## Ti2MoGe6 (C222)
r2SCAN results
cell volume (Z = 2): 278.5 Å³

## CSi11 (P3m1)
MACE-MPA-0 (machine-learned potential) results
unit-cell volume (12 atoms): 226.4 Å³

## hieratite (K$_{2}$SiF$_{6}$)
r2SCAN results
conventional cell volume: 518.9 Å³
number of formula units Z: 4

## Ba$_{2}$SrTeO$_{6}$ (R$\bar{3}$, no. 148)
LDA results
unit cell volume (hexagonal axes, Z = 3): 455.9 Å³

## Ca$_{2}$ScTaO$_{6}$ (R3, no. 146)
r2SCAN results
cell volume (hexagonal axes): 373.2 Å³
number of formula units Z: 3

## HfCoVSi2 (I-4m2)
PBE results
unit cell volume (Z = 2): 146.6 Å³

## PbSrZr2O6 (Amm2)
MACE-MPA-0 (machine-learned potential) results
unit cell volume: 301.3 Å³
number of atoms in the cell: 20

## vacancy-ordered double perovskite Cs$_{2}$TeCl$_{6}$
r2SCAN results
unit cell volume (Z = 4): 1173 Å³

## CaSc$_{4}$Zn$_{5}$ (P4/mmm, no. 123)
PBEsol results
unit cell volume (Z = 1): 189.1 Å³
volume per atom: 18.91 Å³

## ScIr2Pb (Fm-3m)
r2SCAN+rVV10 results
conventional cell volume (Z = 4): 278.6 Å³

## Nb$_{2}$S$_{3}$Te (P3m1, no. 156)
PBE+D3(BJ) results
cell volume V: 120.9 Å³
number of formula units Z: 1

## WTi$_{2}$S$_{2}$Te$_{4}$ (P3m1, no. 156)
rev-vdW-DF2 results
conventional cell volume (9 atoms): 214.9 Å³